Computed values

With r²SCAN, we obtain for cubic IrBiRa2O6 (Fm-3m) a magnetization M of 0.20 Bohr magnetons per atom.
Calculations on tetragonal InNd4Se3 (I4/mmm) with r²SCAN (remark: 4f moments left out) yield a magnetization M of 0.00 Bohr magnetons per atom.